First-principles data

formula, symmetry, case, method, remark, DFT-r2SCAN energy of side-by-side N2 dissociation products [eV]
PtTm4Ge3, #25, (001)-oriented surface, r²SCAN, "on the second side of (001), next to Ge and Tm", -1.44